Calculated properties

1. BaCaLa2O2F6 [P4mm]: PBEsol, quasi-harmonic to first order, at constant pressure, with the electrons' part, if any heat capacity at constant pressure at 300 K by PBEsol 277 J/(mol K)